Zn2Y3Pr (No. 11) was studied in r²SCAN, where its average interband ε2 from 800 to 2500 nm equals 41.3, its ⟨σ_abs⟩/V over the 700–1350 nm band for a small sphere in H₂O equals 4.7 μm² per μm³ and its ⟨σ_abs⟩/V over the 400–700 nm band for a small sphere in H₂O equals 18.4 μm² per μm³.